Calculated properties

orthorhombic NbSn5 (#51) | r2SCAN | average Bader volume of Nb 17.8 Å³ | average Bader volume of Sn 26.2 Å³